Simulation summary

Formula & Space group & System & Theory & Remark & Result \\
\hline
tetragonal Co2PdPt3 & P4/mmm, tetragonal & - & r²SCAN & - & shear modulus 92.9 GPa; Young's modulus 246 GPa; Poisson ratio 0.32; density 16.1 g/cm³; hydrostatic bulk modulus 229 GPa; universal anisotropy index 0.88 \\
monoclinic La3Rh7Au2 & C2/m, monoclinic & neutral La antisite on the Rh site (6-fold site), 36-atom cell, μi = μi(pure element) & r²SCAN & - & formation energy 1.35 eV \\
hexagonal LiTbGe & P-62m, hexagonal & - & r²SCAN & - & shear modulus 50.8 GPa; Young's modulus 120 GPa; Poisson ratio 0.19; density 6.43 g/cm³; hydrostatic bulk modulus 63.5 GPa; universal anisotropy index 0.24 \\
Ba5In & P4/mmm & +2.4% biaxial strain in the (100) plane & MACE-MPA-0 (machine-learned potential) & without LO-TO splitting & highest zone-center phonon 82 cm⁻¹ \\
orthorhombic Ti3NiIr2Zn2Al & Amm2, orthorhombic & - & r²SCAN & - & shear modulus 69.2 GPa; Young's modulus 184 GPa; Poisson ratio 0.33; density 9.50 g/cm³; hydrostatic bulk modulus 175 GPa \\
monoclinic KCuCdS2 & P2/c, monoclinic & - & r²SCAN+rVV10 & - & volume 24.1 Å³ per atom \\
K3LiPa3Se8 & R-3m & - & r²SCAN+rVV10 & - & field gradient Vzz (K) -1.23 ×10²¹ V/m²; field gradient's asymmetry (K) 0.77; quadrupole coupling size (K) 1.79 MHz; highest NQR line (K) 0.982 MHz; field gradient Vzz (Li) 0.026 ×10²¹ V/m²; field gradient's asymmetry (Li) 0.00 \\
trigonal Zr2Rh12P7 & P-3, trigonal & - & r²SCAN & - & field gradient Vzz (Zr) -1.17 ×10²¹ V/m²; field gradient's asymmetry (Zr) 0.00; quadrupole coupling size (Zr) 4.98 MHz; highest NQR line (Zr) 1.49 MHz \\
rhombohedral NaAlSn2O6 & R3, rhombohedral & - & GGA-PBEsol & - & volume 11.3 Å³ per atom \\
monoclinic GeNb2Te4 & P21/c, monoclinic & missing Nb atom, at (0.14, 0.71, 0.75), Wyckoff 4e, for the growth condition that minimizes the defect's E_f & r²SCAN+rVV10 with HSE06 band edges & further charges may be stable & formation energy with Fermi level at valence band top (charge 0) 1.16 eV; formation energy with Fermi level at valence band top (charge -1) 1.18 eV; formation energy with Fermi level at valence band top (charge -2) 1.51 eV; formation energy with Fermi level at valence band top (charge -3) 1.91 eV \\
La3SnAs & Pnma & - & r²SCAN+rVV10 & - & nearest neighbours (La–As) 2.93 Å; nearest neighbours (La–Sn) 3.38 Å \\
monoclinic Bi2NbO4Cl3 & P21/m, monoclinic & - & r²SCAN+rVV10 & - & magnetic moment 0.00 μB per atom \\
SrPdCuGe2 & I-4m2 & at 16 GPa & PET-OMAD-S (machine-learned potential) & - & lowest optical phonon at the zone centre (negative if imaginary) 82.33 cm⁻¹ \\
Ti3O3N2 & Cmcm & - & r²SCAN & - & static dielectric constant 39.6 \\
triclinic BaP8 & P-1, triclinic & substitutional O impurity at the P site, Wyckoff 2i, x = 0.1, y = 0.38, z = 0.67, growth conditions giving the defect its lowest formation energy & r²SCAN with HSE06 band edges & - & formation energy with Fermi level at valence band top (charge +1) 1.66 eV; formation energy with Fermi level at valence band top (charge 0) 2.52 eV; formation energy with Fermi level at valence band top (charge -1) 2.60 eV \\
orthorhombic La3PAs2 & Immm, orthorhombic & - & GGA-PBEsol & without LO-TO splitting & highest zone-center phonon 224 cm⁻¹ \\